Computed values

Q: What does r²SCAN give for InGaAl8As4P6 (space group Pm) (+0.75% biaxial strain in the (001) plane) (remark: doubtful)?
A: The me* is 0.34 m0.

Q: What does r2SCAN+rVV10 give for K3NaAg2As2 (space group Pm)?
A: The me* is 0.34 m0.

Task: estimate the r²SCAN result for Ga3O3N (space group P1, triclinic).
Answer: me* 0.28 m0

Q: What does r2SCAN+rVV10 give for C6H10N18O2 (space group P-1)?
A: The me* is 12.00 m0.

Q: What does mTASK give for Cu2SiCl6 (space group R3)?
A: The me* is 0.99 m0.

Task: estimate the r2SCAN+D3(BJ) result for C10H4F2O2S (space group Pnma, orthorhombic) (pressurized to 1.5 GPa).
Answer: me* 2.26 m0

Task: estimate the revTPSS result for GaAl4AsSb4 (space group Imm2) (at 2 GPa).
Answer: me* 0.13 m0

Task: estimate the r²SCAN result for Tl6MoO12 (thallium molybdenum oxide) (space group R-3, rhombohedral).
Answer: me* 0.19 m0

Task: estimate the r²SCAN result for MgGaRhO4 (space group Imma).
Answer: me* 0.56 m0

Q: What does r²SCAN give for BaSiO3 (space group P2_12_12_1, orthorhombic) (-2.4% biaxial strain parallel to (100))?
A: The me* is 0.43 m0.

Task: estimate the GLLB-SC result for SnZn2GeN4 (space group Pmn2_1, orthorhombic) (+2.25% biaxial strain parallel to (010)).
Answer: me* 0.13 m0

Task: estimate the r²SCAN result for K4ThO4 (potassium thorium oxide) (space group C2/m, monoclinic).
Answer: me* 0.82 m0

Task: estimate the HSE result for CsCl-type SrTe (pressurized to 3 GPa).
Answer: me* 0.34 m0

Q: What does rev-vdW-DF2 give for Cu2TeBr6 (space group R-3, rhombohedral)?
A: The me* is 0.52 m0.

Task: estimate the r2SCAN+rVV10 result for trigonal Se (space group P3121).
Answer: me* 0.24 m0

Task: estimate the r²SCAN result for MgHg2S3 (magnesium mercury sulfide) (space group Cc, monoclinic).
Answer: me* 0.14 m0

Q: What does r2SCAN+rVV10 give for Bi5CuS8 (space group F-43m)?
A: The me* is 0.32 m0.

Task: estimate the r²SCAN result for NaB13C2 (space group Imma, orthorhombic).
Answer: me* 1.10 m0

Q: What does r²SCAN give for KAgHfF6 (potassium silver hafnium fluoride) (space group P312, trigonal)?
A: The me* is 0.72 m0.

Task: estimate the r2SCAN+rVV10 result for C8H10N4NiO6S2 (space group P-1).
Answer: me* 18.00 m0

Task: estimate the r2SCAN+rVV10 result for Cs3Ca2InCl9 (space group P-3m1).
Answer: me* 8.60 m0

In experiments on InSb (F-43m), the electron mass is 0.014 m_e (298 K).
Task: estimate the r2SCAN+rVV10 result for InSb (indium antimonide) (space group P4_2/mnm, tetragonal).
Answer: me* 0.02 m0

Task: estimate the r²SCAN result for ZrMnO4 (zirconium manganese oxide) (space group P2_1/c, monoclinic) (pressurized to 6 GPa) (remark: doubtful).
Answer: me* 0.68 m0

Q: What does r2SCAN+D3(BJ) give for Ta3VSe10 (tantalum vanadium selenide) (space group Pm, monoclinic)?
A: The me* is 1.16 m0.